Within DFT (PBEsol), C40 TiSi2 [P6222] is found to have a cell volume (9 atoms) of 124.4 Å³.
Within PET-OMat-S (machine-learned potential), Mn2NiZn [P4/mmm] is found to have a cell volume of 52.24 Å³ and a number of atoms in the cell of 4.
Within DFT (r2SCAN), Pd2Zn5 [C2/c] is found to have a cell volume of 392.8 Å³ and a number of atoms in the cell of 28.
GeSi3 [R3] was studied in DFT (PBEsol), where its cell volume (hexagonal axes) equals 742.3 Å³, its number of formula units Z equals 9 and its volume per atom equals 20.62 Å³.